Simulation summary

## scheelite-type NaO4I (space group I41/a, no. 88)
PBE results
remark: doubtful: it includes the strain energy of another functional's geometry
heat of formation: -0.49 eV/atom
observed: formation enthalpy = -429.28 kJ/mol (298 K)

## Li4WO5 (space group Cc)
r2SCAN+U results
heat of formation: -2.36 eV/atom

## orthorhombic HfONH (space group Pnma, no. 62)
r2SCAN results
heat of formation: -2.03 eV/atom

## trigonal SrGe2 (space group P-3m1, no. 164)
PET-OMAD-S (machine-learned potential) results
heat of formation: -0.54 eV/atom

## tetragonal LaIrSi3 (space group I4mm, no. 107)
r2SCAN results
heat of formation: -0.89 eV/atom

## triclinic Y6NiI10 (space group P-1, no. 2)
r2SCAN+rVV10 results
heat of formation: -1.41 eV/atom

## orthorhombic NiPdPt (space group Pmmm, no. 47)
PBE results
heat of formation: -0.02 eV/atom

## cubic ZnSe (space group Fm-3m, no. 225)
PBE+D3 results
heat of formation: -0.44 eV/atom
observed: ZnSe (F-43m): formation enthalpy = -163 kJ/mol (298 K)

## triclinic Cr2F5 (space group P-1, no. 2)
r2SCAN+U results
heat of formation: -2.87 eV/atom

## wurtzite CdO (space group P63mc, no. 186)
r2SCAN results
heat of formation: -1.18 eV/atom
observed: CdO (fcc, Fm-3m): formation enthalpy = -258.2 kJ/mol (298 K)

## LaTbNi4Sb4 (space group P4mm)
r2SCAN results
heat of formation: -0.67 eV/atom

## TlFe2S3 (space group P21/m)
r2SCAN results
heat of formation: -0.59 eV/atom